First-principles data

r2SCAN+rVV10 and r2SCAN run on As2Te2Se (space group R-3m) finished: average LO phonon energy = 19 meV
r²SCAN run on LaYTeO6 (space group P-31c) finished: average LO phonon energy = 51 meV